tetragonal AuGe2Pd7 (I4/mmm, #139)
functional: DFT (r2SCAN)
heat of formation: -0.3 eV/atom

triclinic GaPS3Te (P1, #1)
functional: r2SCAN+rVV10
electron DOS mass mde: 0.80 m_e
electron effective density of states (Nc) at room temperature: 1.8e+19 cm^-3
ΔE to next CB: 0.91 eV
effective hole mass: 0.83 m_e
effective hole mass for density of states calculations: 0.88 m_e
valence-band effective DOS at room temperature: 2.1e+19 cm^-3

triclinic C11H16ClNO3 (P-1, #2)
functional: r2SCAN+rVV10
cell volume per atom: 9 Å³/atom

triclinic C5H4N2O3Se2 (P-1, #2)
functional: r2SCAN+D4
theoretical energy band gap: 2.4 eV

monoclinic Ag3Cl8 (C2/m, #12)
functional: hybrid DFT (HSE06)
theoretical energy band gap: 0.9 eV

trigonal Cu2NiZn6 (P-3m1, #164)
functional: DFT (r2SCAN)
principal EFG component Vzz at the Ni site: -0.82 ×10²¹ V/m²
asymmetry parameter of the electric field gradient at Ni: 0.00
absolute value of the nuclear quadrupole coupling constant of nickel: 3.22 MHz
highest-frequency Ni NQR line: 1.61 MHz
principal EFG component Vzz at the Cu site: 0.07 ×10²¹ V/m²
asymmetry parameter of the electric field gradient at Cu: 0.00

tetragonal CdCs2O2 (I4/mmm, #139)
functional: HSE06+BSE
lowest direct exciton binding energy: 1.252 eV
EX (lowest bright state): 2.504 eV

half-Heusler AlLiSi
functional: DFT (r2SCAN)
Kurtz–Perry effective second-harmonic generation coefficient dKP: 53.9 pm/V
largest nonlinear optical coefficient d with fundamental and second harmonic polarised in the same direction: 73.7 pm/V
index of refraction (n): 3.639
nonlinear optical Miller delta δM: 0.029 pm/V

Mn3O4F2 (P-1)
functional: hybrid DFT (HSE06)
theoretical energy band gap: 2.3 eV

Ce2HfSe5 (Pnma)
functional: DFT (r2SCAN)
⟨V_Bader⟩(Ce): 20.4 Å³
⟨V_Bader⟩(Hf): 13.5 Å³
⟨V_Bader⟩(Se): 28.6 Å³

orthorhombic AlIrRhY2 (Imm2, #44)
functional: PBEsol + SOC
TCR at room temperature: 0.35 % per K
77 K resistivity: 8.6 micro-ohm cm
electrical resistivity ρ at room temperature of a 8 nm wire oriented along the most favourable of the three axes: 30 micro-ohm cm
current-weighted electron mean free path at room temperature: 5.1 nm
Drude scattering time τ at room temperature: 11 fs
electronic heat conductivity λe at room temperature by the Wiedemann–Franz–Lorenz law: 15 W m-1 K-1

trigonal B2F8InMn (P-3m1, #164)
functional: r2SCAN+U
remark: has imaginary modes; may be too low, without LO-TO splitting
phonon cutoff frequency: 1142 cm⁻¹

La3Ta2N6 (I4/mmm)
functional: DFT (r2SCAN)
modulus of rigidity: 91 GPa
Young modulus: 231 GPa

CuBSe2(101) covered by cubic BN(110)
functional: r2SCAN+rVV10
work of separation: 0.47 J/m²
shortest nearest-neighbor distance across the interface: 2.00 Å
interface dipole potential step ΔV: -0.13 eV

monoclinic Mg2S3Zn (Cc, #9), positive charge carriers (holes)
functional: HSE06 + SOC
thermopower at 900 K for a doping level of 1e+18 cm⁻³: 789 uV/K
thermopower at 900 K for a doping level of 1e+19 cm⁻³: 591 uV/K
thermopower at 900 K for a doping level of 1e+20 cm⁻³: 393 uV/K
thermopower at 900 K for a doping level of 1e+21 cm⁻³: 200 uV/K

triclinic Pt4S5SeTe2 (P1, #1)
functional: DFT (LDA)
remark: doubtful: it includes the strain energy of another functional's geometry
heat of formation: -0.4 eV/atom

rhombohedral Bi2KO6Sb (R3, #146)
functional: hybrid DFT (HSE06)
theoretical minimum direct band gap: 4.03 eV
theoretical SOC-corrected band gap: 3.07 eV
theoretical lowest direct bandgap including spin-orbit interaction: 3.26 eV

tetragonal AuIrMg2 (I4/mmm, #139)
functional: DFT (r2SCAN)
remark: metallic, and in good metals electrons carry most of the heat
B/G: 2.17
longitudinal wave velocity: 4.24 km s⁻¹
transverse sound velocity: 2.27 km s⁻¹
average acoustic velocity: 2.53 km s⁻¹
Debye temperature TD: 300 K
minimum lattice contribution to the thermal conductivity: 0.78 W m-1 K-1

tetragonal NdNi2P2 (I4/mmm, #139)
functional: DFT (r2SCAN)
cell volume per atom: 15 Å³/atom

orthorhombic AgAu3Ba3 (Imm2, #44)
functional: DFT (r2SCAN)
principal EFG component Vzz at the Ag site: 9.53 ×10²¹ V/m²
asymmetry parameter of the electric field gradient at Ag: 0.35

orthorhombic FeNb2Si2 (Immm, #71)
functional: DFT (r2SCAN)
principal EFG component Vzz at the Nb site: 4.42 ×10²¹ V/m²
asymmetry parameter of the electric field gradient at Nb: 0.66
absolute value of the nuclear quadrupole coupling constant of niobium: 34.2 MHz
highest-frequency Nb NQR line: 5.50 MHz
principal EFG component Vzz at the Fe site: -5.56 ×10²¹ V/m²
asymmetry parameter of the electric field gradient at Fe: 0.11

monoclinic Mo2NbS8V (P2/m, #10)
functional: LDA+U
electronic density of states near the Fermi level (within about 0.4 eV): 0.660 states/eV per atom

monoclinic AgAsS3Zn (Cc, #9)
functional: DFT (r2SCAN)
Kurtz–Perry effective second-harmonic generation coefficient dKP: 18.1 pm/V
largest nonlinear optical coefficient d with fundamental and second harmonic polarised in the same direction: 23.4 pm/V
nonlinear optical Miller delta δM: 0.070 pm/V

tetragonal Ba2O6TaZr (P4/mmm, #123)
functional: MACE-MPA-0 (machine-learned potential)
lowest ω_opt(Γ) (< 0 if imaginary): 72.75 cm⁻¹